First-principles data

## wurtzite BN, nitrogen vacancy
the study of a defect in DD-RSH-CAM (with r2SCAN's lattice and size correction) results
DD-RSH-CAM depth of the anion-vacancy donor level below the CBM: 2.60 eV
DD-RSH-CAM acceptor transition level of the defect relative to the valence band maximum: 4.78 eV
min(ET − EV, EC − ET) for the deepest defect level in DD-RSH-CAM: 2.60 eV